| Formula | Symmetry | Case | Method | Remark | Result | measured |
|---|---|---|---|---|---|---|
| La₂Au₃In₅ | Cmc2₁, #36 | - | r2SCAN | - | convex hull distance ΔE_hull 0.0 meV per atom; cohesive energy (E_coh) 3.69 eV atom⁻¹; density of states at the Fermi energy 0.42 per eV per atom; unrenormalised electronic heat capacity coefficient 9.9 mJ/(mol K²); D_calc 9.98 g/cm³; E_form (SOC) -0.695 eV atom⁻¹ | - |
| apatite-type Pb₃Y₂Si₃O₁₂ | - | element: Pb | r2SCAN, harmonic | - | first phonon band gap edge ratio from r2SCAN (upper/lower, 1 when there is no gap) 1.15; zero-point vibrational energy (ZPVE) from the r2SCAN meta-GGA 72.8 meV per atom; vibrational entropy S_vib at 298 K (r2SCAN) 438 J/(mol K); centroid of the Pb-projected phonon DOS calculated with r2SCAN 86 cm-1; r²SCAN average force constant of lead 128 N/m; square root of the one-axis MSD of lead atoms at 0 K calculated with the r²SCAN functional 0.0342 Å | - |
| Sc8MgZr2 | C2/m | - | r2SCAN | - | convex hull distance ΔE_hull 58 meV per atom; cohesive energy (E_coh) 4.07 eV atom⁻¹; density of states at the Fermi energy 1.10 per eV per atom; unrenormalised electronic heat capacity coefficient 28.5 mJ/(mol K²); D_calc 3.49 g/cm³ | - |
| 6H-perovskite Ba₃MgSb₂O₉ | - | - | r2SCAN | - | entropy of lattice vibrations at 50 K 32 J/(mol K); entropy of lattice vibrations at 100 K 105 J/(mol K); entropy of lattice vibrations at 200 K 243 J/(mol K); entropy of lattice vibrations at 298 K 354 J/(mol K); entropy of lattice vibrations at 600 K 584 J/(mol K); entropy of lattice vibrations at 1000 K 768 J/(mol K) | - |
| HfVW | Imma | - | PBEsol+DMFT at 600 K with a fixed double counting | - | minimum of the magnetic-ion character at the VBM and at the CBM (DMFT, 0 if gapless or if the gap is set by a wide band) 0.00 %; electronic heat capacity coefficient by DMFT 11.85 mJ/(mol K²) | - |
| BaInIO₆ | P312, #149 | - | r2SCAN | - | molar heat capacity at constant volume at 50 K 38.7 J/(mol K); molar heat capacity at constant volume at 100 K 78.3 J/(mol K); molar heat capacity at constant volume at 200 K 135.9 J/(mol K); molar heat capacity at constant volume at 298 K 170.1 J/(mol K); molar heat capacity at constant volume at 600 K 207.9 J/(mol K); molar heat capacity at constant volume at 1000 K 217.8 J/(mol K) | - |
| La₂Rh₄Si₄ON | P4/mmm, #123 | 1 + 1 superlattice | PBEsol+DMFT | - | Sommerfeld constant 9.20 mJ/(mol K²) | - |
| GaAl₃PN₃ | Pm, #6 | - | r2SCAN | - | wavenumber of the lowest-lying optical phonon at the Brillouin zone centre (negative if imaginary) 161.1 cm-1; mean linear expansion coefficient α at room temperature 3.583 ppm/K; mean Gruneisen parameter ⟨γ⟩ (300 K) 0.748; isobaric heat capacity at room temperature 139.92 J/(mol K); standard entropy at 298.15 K 114.00 J/(mol K) | - |
| Ba4Sr6NiPd | Pmmm | - | PBEsol+DMFT | - | Sommerfeld constant 31.28 mJ/(mol K²) | - |
| Au₆Ga₂Sb | C2/m, #12 | - | r2SCAN | - | convex hull distance ΔE_hull 78 meV per atom; cohesive energy (E_coh) 3.23 eV atom⁻¹; density of states at the Fermi energy 0.31 per eV per atom; unrenormalised electronic heat capacity coefficient 6.57 mJ/(mol K²); D_calc 13.74 g/cm³; E_form (SOC) -0.033 eV atom⁻¹ | - |
| LaZn₂Sb₂ | P3̄m1, #164 | - | r2SCAN+rVV10 | - | convex hull distance ΔE_hull 93 meV per atom; cohesive energy (E_coh) 3.22 eV atom⁻¹; density of states at the Fermi energy 0.33 per eV per atom; unrenormalised electronic heat capacity coefficient 3.90 mJ/(mol K²); D_calc 6.55 g/cm³; E_form (SOC) -0.578 eV atom⁻¹ | - |
| Zr2NiAs2 | P63/mmc | - | r2SCAN | - | molar heat capacity at constant volume at 50 K 31.5 J/(mol K); molar heat capacity at constant volume at 100 K 74.5 J/(mol K); molar heat capacity at constant volume at 200 K 107.0 J/(mol K); molar heat capacity at constant volume at 298 K 116.0 J/(mol K); molar heat capacity at constant volume at 600 K 122.5 J/(mol K); molar heat capacity at constant volume at 1000 K 124.0 J/(mol K) | - |
| Mo2C | Pbcn | - | r2SCAN+DMFT at 600 K with a fixed double counting, paramagnetic | - | DMFT bandgap E_g in the PM phase 0.0 eV; m*/m_band (DMFT) 1.11; γ_DMFT per f.u. 3.9 mJ/(mol K²); maximum instantaneous local moment along a single axis (DMFT) 1.74 μ_B; largest dynamically screened local magnetic moment along a single axis in the paramagnetic phase (DMFT) 0.10 μ_B | band gap = 0 eV (alpha-Mo2C, orthorhombic, a metal, no gap), Sommerfeld coefficient = 3.41 mJ/(mol K²) for MoC0.5 (α-Mo2C, orthorhombic, carbon ordered, low-temperature heat capacity) |
| Mo₂AlB₂ | P4/mbm, #127 | - | r2SCAN | - | convex hull distance ΔE_hull 0.0 meV per atom; cohesive energy (E_coh) 5.95 eV atom⁻¹; density of states at the Fermi energy 0.45 per eV per atom; unrenormalised electronic heat capacity coefficient 5.30 mJ/(mol K²); D_calc 7.38 g/cm³ | - |
| BaBi₂CuS₄ | Cmcm, #63 | - | r2SCAN+rVV10 | - | convex hull distance ΔE_hull 109 meV per atom; cohesive energy (E_coh) 3.81 eV atom⁻¹; density of states at the Fermi energy 0.15 per eV per atom; unrenormalised electronic heat capacity coefficient 2.88 mJ/(mol K²); D_calc 6.38 g/cm³; E_form (SOC) -0.804 eV atom⁻¹ | - |
| Ba2MnIrO6 | Fm-3m | - | r2SCAN+U | - | entropy of lattice vibrations at 50 K 23 J/(mol K); entropy of lattice vibrations at 100 K 83 J/(mol K); entropy of lattice vibrations at 200 K 189 J/(mol K); entropy of lattice vibrations at 298 K 268 J/(mol K); entropy of lattice vibrations at 600 K 426 J/(mol K); entropy of lattice vibrations at 1000 K 550 J/(mol K) | - |
| ReCoGe | P6₃/mmc, #194 | - | PBEsol+DMFT | - | Sommerfeld constant 12.357 mJ/(mol K²) | - |
| MoCl₃Br | Immm, #71 | - | PBEsol+DMFT | - | Sommerfeld constant 15.835 mJ/(mol K²) | - |
| La₃Co₇Pd₂ | R3̄m, #166 | - | r2SCAN | - | convex hull distance ΔE_hull 196 meV per atom; cohesive energy (E_coh) 4.52 eV atom⁻¹; density of states at the Fermi energy 0.32 per eV per atom; unrenormalised electronic heat capacity coefficient 8.9 mJ/(mol K²); D_calc 8.66 g/cm³ | - |
| PbSn2S3 | P-3m1 | - | PBEsol | - | wavenumber of the lowest-lying optical phonon at the Brillouin zone centre (negative if imaginary) 44.98 cm-1; mean linear expansion coefficient α at room temperature 23.82 ppm/K; α_⊥c(300 K) 25.57 ppm/K; α_c at room temperature 20.31 ppm/K; mean Gruneisen parameter ⟨γ⟩ (300 K) 2.619; isobaric heat capacity at room temperature 153.12 J/(mol K) | - |
| Mg₄Rh₂Ag₃ | P3̄m1, #164 | (0001) face, 8.4 Å film | PBEsol+DMFT | - | Sommerfeld constant 5.463 mJ/(mol K²) | - |
| Rb₃SbS₃ | P2₁3, #198 | - | r2SCAN+rVV10 | - | molar heat capacity at constant volume at 50 K 86.1 J/(mol K); molar heat capacity at constant volume at 100 K 129.5 J/(mol K); molar heat capacity at constant volume at 200 K 158.2 J/(mol K); molar heat capacity at constant volume at 298 K 166.6 J/(mol K); molar heat capacity at constant volume at 600 K 172.2 J/(mol K); molar heat capacity at constant volume at 1000 K 173.6 J/(mol K) | - |
| Ta₃Mn₈Hg | P3m1, #156 | - | PBEsol+DMFT | - | Sommerfeld constant 42.49 mJ/(mol K²) | - |
| In₅Ga₂Sn₂ | C2/m, #12 | - | r2SCAN | - | cohesive energy (E_coh) 2.63 eV atom⁻¹; density of states at the Fermi energy 0.34 per eV per atom; unrenormalised electronic heat capacity coefficient 7.11 mJ/(mol K²); D_calc 6.72 g/cm³; E_form (SOC) 0.060 eV atom⁻¹ | - |
| Li₄Al₄Si₃Ge | P4̄3m, #215 | - | PET-OMAD-S (machine-learned potential) | - | mean linear expansion coefficient α at room temperature 12.53 ppm/K; mean Gruneisen parameter ⟨γ⟩ (300 K) 1.154; isobaric heat capacity at room temperature 259.3 J/(mol K); standard entropy at 298.15 K 261.4 J/(mol K) | - |
| AgCuHgGeSe₄ | I4̄, #82 | - | r2SCAN+rVV10 | - | molar heat capacity at constant volume at 50 K 86.4 J/(mol K); molar heat capacity at constant volume at 100 K 144.8 J/(mol K); molar heat capacity at constant volume at 200 K 181.6 J/(mol K); molar heat capacity at constant volume at 298 K 191.2 J/(mol K); molar heat capacity at constant volume at 600 K 197.6 J/(mol K); molar heat capacity at constant volume at 1000 K 198.4 J/(mol K) | - |
| CoRuP₂ | P2₁/m, #11 | (001) face, 5.8 Å film | PBEsol+DMFT | - | Sommerfeld constant 10.280 mJ/(mol K²) | - |
| CuAuCrO₅ | Cmme, #67 | - | PET-OMat, harmonic, at constant volume, on a structure that the potential relaxed and DFT didn't | - | harmonic heat capacity at 298 K by a learned potential 151.2 J/(mol K) | - |
| VPt | P4/mmm | - | PBEsol | doubtful: the smearing may have much effect on the result | isobaric heat capacity at room temperature 48.40 J/(mol K); standard entropy at 298.15 K 63.38 J/(mol K) | - |
| CaCu₃O₄ | Cmmm, #65 | - | r2SCAN | - | molar heat capacity at constant volume at 50 K 28.8 J/(mol K); molar heat capacity at constant volume at 100 K 76.8 J/(mol K); molar heat capacity at constant volume at 200 K 136.0 J/(mol K); molar heat capacity at constant volume at 298 K 163.2 J/(mol K); molar heat capacity at constant volume at 600 K 188.8 J/(mol K); molar heat capacity at constant volume at 1000 K 195.2 J/(mol K) | - |
| CaYAuZn | F4̄3m, #216 | - | r2SCAN | - | convex hull distance ΔE_hull 68 meV per atom; cohesive energy (E_coh) 3.36 eV atom⁻¹; density of states at the Fermi energy 0.58 per eV per atom; unrenormalised electronic heat capacity coefficient 5.44 mJ/(mol K²); D_calc 7.07 g/cm³; E_form (SOC) -0.598 eV atom⁻¹ | - |
| Sc₃PtAl₃Ge₂ | P6̄2m, #189 | - | r2SCAN | - | convex hull distance ΔE_hull 0.0 meV per atom; cohesive energy (E_coh) 4.98 eV atom⁻¹; density of states at the Fermi energy 0.44 per eV per atom; unrenormalised electronic heat capacity coefficient 9.45 mJ/(mol K²); D_calc 5.87 g/cm³; E_form (SOC) -0.947 eV atom⁻¹ | - |